zinc-blende CdS (F-43m) / r²SCANh / total spin moment 0.00 μB/formula unit